Simulation summary

MnVO4 (manganese vanadium oxide) (C2/c, No. 15) by r²SCAN+U → volume of the unit cell (24 atoms) 292.1 Å³
Y3Au2CuAl3 (P-62m) by MACE-MPA-0 (machine-learned potential) → volume of the unit cell (9 atoms) 186.2 Å³
RbKW2O6 (Fm-3m) by r²SCAN+rVV10 → volume of the unit cell 490.2 Å³, number of atoms in the cell 40
C2 Pb1 Si1 (Pmm2, No. 25) by DFT-PBEsol → volume of the unit cell 60.83 Å³, number of atoms in the cell 4, volume per atom 15.21 Å³